r2SCAN+rVV10 run on ScPSe4 (C2/m), at 300 K finished: median speed (heat carriers along the worst direction) = 1.1 km/s, median lifetime (heat carriers along the worst direction) = 19 ps
r2SCAN run on Ag3OsCl2F6 (C2/m) finished: distance to the next valence band of its spin = 0.00 eV